Simulation summary

| Crystal | Symmetry | Theory | Result |
|---|---|---|---|
| Ba5F2N4Zr | Amm2, No. 38 | r2SCAN meta-GGA | zirconium electric field gradient (Vzz) 0.22 ×10²¹ V/m²; ηQ(Zr) 0.89; Zr quadrupolar coupling magnitude 0.917 MHz; highest Zr NQR frequency 0.247 MHz; fluorine electric field gradient (Vzz) -0.23 ×10²¹ V/m²; ηQ(F) 0.97 |
| I6InRb2Tm | R-3, No. 148 | r2SCAN+rVV10 | hole eff. mass (ab plane) 1.4 m_e; hole effective mass along the c axis 1.3 m_e |
| CrHfLiSe4 | P2/m, No. 10 | r2SCAN meta-GGA | ΔE_hull 5 meV/atom; cohesive energy (E_coh) 4.38 eV per atom; calculated density 5.92 g/cc; ΔHf (incl. SOC) -1.298 eV per atom |
| BaMn6O12 | C2/m | r2SCAN+U | Ba 5p orbital occupancy per atom 5.9; occupied Ba 5p band center relative to the valence band maximum -12.20 eV; Mn 3d orbital occupancy per atom 4.8; occupied Mn 3d band center relative to the valence band maximum -4.67 eV; O 2p orbital occupancy per atom 5.0; occupied O 2p band center relative to the valence band maximum -4.05 eV |